Calculated properties

Sr3Hf2O7 [#68] by r²SCAN -> depth of the self-trapped electron's level 1.80 eV, electron self-trapping energy 0.49 eV, self-trapping energy of an electron on a metal or metalloid 0.49 eV
tetragonal SrWO4 by r²SCAN -> depth of the self-trapped electron's level 2.00 eV, electron self-trapping energy 0.87 eV, depth of the level of an electron self-trapped on W 2.00 eV